First-principles data

With r²SCAN, we obtain for CaMn2P2 in P-3m1 (temperature: 300 K) a frequency below which heat is carried in 100 nm grains (50%) of 87 cm-1 and a frequency below which heat is carried in 100 nm grains (90%) of 159 cm-1.
Calculations on CaCrO(PO4) in C2/c (temperature: 300 K) with r2SCAN+U yield a frequency below which heat is carried in 100 nm grains (50%) of 137 cm-1 and a frequency below which heat is carried in 100 nm grains (90%) of 528 cm-1.
With r2SCAN+rVV10, we obtain for PSe in C2/m (temperature: 300 K) a frequency below which heat is carried in 100 nm grains (50%) of 78 cm-1 and a frequency below which heat is carried in 100 nm grains (90%) of 150 cm-1.
With r2SCAN+rVV10, we obtain for Au3NbTe4 in P-43m (temperature: 300 K) a frequency below which heat is carried in 100 nm grains (50%) of 24 cm-1 and a frequency below which heat is carried in 100 nm grains (90%) of 38 cm-1.